First-principles data

crystal  space group  system  experiment  functional  result
RbYSSe  R3m, no. 160  -  -  G0W0+BSE  binding energy of the first direct exciton 0.538 eV; lowest dipole-allowed exciton energy 3.823 eV; 589 nm refractive index with excitonic contributions included 2.332
NaYSSe  R3m, no. 160  -  -  HSE06+BSE  binding energy of the first direct exciton 0.546 eV; lowest dipole-allowed exciton energy 3.265 eV; strong-absorption edge at α = 10 × 10⁴ cm⁻¹ 3.091 eV; optical reflectance for 589 nm light 20.36 %; refractive index at 589 nm 2.644
AgCs₂AlF₆  Fm3̄m, no. 225  lattice fixed to that of AgTl₂AlF₆  -  HSE06+BSE  binding energy of the first direct exciton 2.494 eV; 589 nm refractive index with excitonic contributions included 1.624
BaTiO₃  Amm2, no. 38  +2.25% [100]/[001] shear strain  unstrained BaTiO3 (orthorhombic, Amm2): refractive index 2.395 (at 589 nm, least principal value)  HSE06+BSE  binding energy of the first direct exciton 0.526 eV; lowest dipole-allowed exciton energy 3.836 eV; 589 nm refractive index with excitonic contributions included 2.396
CsRbP₂F₈  C2, no. 5  lattice fixed to that of CsRbAs₂F₈  -  HSE06+BSE  binding energy of the first direct exciton 2.175 eV; lowest dipole-allowed exciton energy 4.067 eV; 589 nm refractive index with excitonic contributions included 1.568
S  P3₂21, no. 154  (112̄0) in-plane biaxial strain of +3%  unstrained S (α, orthorhombic, Fddd): refractive index 2.0377 (at 589 nm, orthorhombic)  G0W0+BSE  binding energy of the first direct exciton 0.856 eV; lowest dipole-allowed exciton energy 3.467 eV; 589 nm refractive index with excitonic contributions included 2.386